First-principles data

r2SCAN meta-GGA gives Cr3Rh4 in No. 12 a magnetic transition temperature from mean-field theory (MFT) of 1230 K, a Weiss constant θ of -1030 K and a magnon energy bandwidth of 341 meV.
r2SCAN meta-GGA predicts that olivine-type Mn2SnSe4 has a magnetic transition temperature from mean-field theory (MFT) of 148 K and a Weiss constant θ of -278 K.
r2SCAN+U predicts that La2ZnVO6 in No. 14 has a magnetic transition temperature from mean-field theory (MFT) of 2.8 K and a Weiss constant θ of -1.8 K.
r2SCAN meta-GGA predicts that RaFeO3 in R3m has a magnetic transition temperature from mean-field theory (MFT) of 855 K and a Weiss constant θ of -666 K.
r2SCAN meta-GGA gives CsMnAs in No. 129 a magnetic transition temperature from mean-field theory (MFT) of 987 K, a Weiss constant θ of -1710 K, a magnon energy bandwidth of 110 meV and a minimum spin-wave velocity of 9.7 km s⁻¹.
r2SCAN+U+rVV10 gives BiFe2Si2O9 in No. 1 a magnetic transition temperature from mean-field theory (MFT) of 119 K and a Weiss constant θ of -112 K.
r2SCAN+U gives MnCrTeO6 in C2/c a magnetic transition temperature from mean-field theory (MFT) of 160 K and a Weiss constant θ of 160 K.
r2SCAN+U predicts that AuCr(SO4)2 in C2/m has a magnetic transition temperature from mean-field theory (MFT) of 19 K and a Weiss constant θ of -14 K.
r2SCAN+U predicts that MnNbO3F in P21/m has a magnetic transition temperature from mean-field theory (MFT) of 12 K, a magnon energy bandwidth of 1.7 meV and a maximum spin wave speed c_max of 0.82 km s⁻¹.
r2SCAN+U gives 2H-BaCoO3 in P63/mmc a magnetic transition temperature from mean-field theory (MFT) of 146 K, a Weiss constant θ of 146 K and a magnon energy bandwidth of 134 meV.
r2SCAN meta-GGA predicts that AgCrP2S6 (silver chromium thiophosphate) in No. 13 has a magnetic transition temperature from mean-field theory (MFT) of 191 K, a Weiss constant θ of -148 K, a magnon energy bandwidth of 38 meV and a maximum spin wave speed c_max of 17 km s⁻¹.
r2SCAN meta-GGA gives BiHfIrO6 in No. 163 a magnetic transition temperature from mean-field theory (MFT) of 264 K, a Weiss constant θ of 264 K and a magnon energy bandwidth of 99 meV.
r2SCAN meta-GGA gives Gd3SbO3 in No. 12 a magnetic transition temperature from mean-field theory (MFT) of 33 K and a Weiss constant θ of -36 K.
r2SCAN meta-GGA predicts that Sc4CSb2 in I4/mmm has a magnetic transition temperature from mean-field theory (MFT) of 177 K, a Weiss constant θ of 176 K and a magnon energy bandwidth of 448 meV.
r2SCAN+U gives Co2GeF8 in P-1 a magnetic transition temperature from mean-field theory (MFT) of 45 K, a Weiss constant θ of -37 K, a magnon energy bandwidth of 8.8 meV and a maximum spin wave speed c_max of 4.4 km s⁻¹.
r2SCAN meta-GGA gives BaMnIrO6 in P312 a magnetic transition temperature from mean-field theory (MFT) of 570 K, a Weiss constant θ of -634 K, a magnon energy bandwidth of 112 meV, a maximum spin wave speed c_max of 35 km s⁻¹ and a minimum spin-wave velocity of 9.2 km s⁻¹.
r2SCAN meta-GGA predicts that patronite VS4 in C2/c has a magnetic transition temperature from mean-field theory (MFT) of 461 K, a Weiss constant θ of -391 K, a magnon energy bandwidth of 423 meV and a maximum spin wave speed c_max of 200 km s⁻¹.
r2SCAN meta-GGA predicts that Ti4CrAl3 in P4/mmm has a magnetic transition temperature from mean-field theory (MFT) of 474 K and a Weiss constant θ of 474 K.
r2SCAN meta-GGA gives CaV2O4 in C2221 a magnetic transition temperature from mean-field theory (MFT) of 525 K and a magnon energy bandwidth of 216 meV.
r2SCAN+U+rVV10 gives Mn3PtO8 in No. 166 a magnetic transition temperature from mean-field theory (MFT) of 75 K and a Weiss constant θ of 75 K.
r2SCAN+rVV10 gives MnGa2TeSe3 in No. 1 a magnetic transition temperature from mean-field theory (MFT) of 25 K and a Weiss constant θ of -48 K.
r2SCAN meta-GGA predicts that Ti3IrPtIn3 in No. 174 has a magnetic transition temperature from mean-field theory (MFT) of 126 K, a Weiss constant θ of 107 K and a magnon energy bandwidth of 274 meV.
r2SCAN meta-GGA gives K2MnH5 in P4/mmm a magnetic transition temperature from mean-field theory (MFT) of 396 K, a Weiss constant θ of -284 K, a magnon energy bandwidth of 63 meV, a maximum spin wave speed c_max of 37 km s⁻¹ and a minimum spin-wave velocity of 3.0 km s⁻¹.
r2SCAN meta-GGA gives BiNiCrO5 in No. 2 a magnetic transition temperature from mean-field theory (MFT) of 208 K, a Weiss constant θ of -118 K and a magnon energy bandwidth of 123 meV.
When SrRuO3 (perovskite, Pnma) is measured, the Curie-Weiss temperature is 161 K (magnetic susceptibility). r2SCAN meta-GGA predicts that SrRuO3 (monostrontium ruthenate) in No. 194 has a magnetic transition temperature from mean-field theory (MFT) of 524 K, a Weiss constant θ of 303 K and a magnon energy bandwidth of 380 meV.
r2SCAN meta-GGA predicts that MnAlGe (manganese aluminum germanide) in No. 62 has a magnetic transition temperature from mean-field theory (MFT) of 1180 K, a magnon energy bandwidth of 482 meV and a maximum spin wave speed c_max of 70 km s⁻¹.
r2SCAN+U predicts that ordered Ba0.5Sr0.5CoO3 in No. 187 has a magnetic transition temperature from mean-field theory (MFT) of 161 K, a Weiss constant θ of 161 K and a magnon energy bandwidth of 151 meV.
r2SCAN+U+rVV10 predicts that KCuMnCl5 in No. 15 has a magnetic transition temperature from mean-field theory (MFT) of 303 K, a Weiss constant θ of 303 K, a magnon energy bandwidth of 77 meV, a spin-wave stiffness of 116 meV Å² and an A_exch of 0.95 pJ/m.
r2SCAN meta-GGA gives Ti6RhZn in No. 200 a magnetic transition temperature from mean-field theory (MFT) of 195 K and a Weiss constant θ of 195 K.
r2SCAN meta-GGA gives Rb3NaCd2F9 in P-3m1 a magnetic transition temperature from mean-field theory (MFT) of 224 K, a Weiss constant θ of 220 K and a magnon energy bandwidth of 1620 meV.
r2SCAN meta-GGA predicts that Ag2NiRhF8 in No. 10 has a magnetic transition temperature from mean-field theory (MFT) of 102 K, a Weiss constant θ of 102 K and a magnon energy bandwidth of 88 meV.
r2SCAN meta-GGA predicts that BiMnIn2S6 in No. 11 has a magnetic transition temperature from mean-field theory (MFT) of 149 K, a Weiss constant θ of -148 K and a magnon energy bandwidth of 23 meV.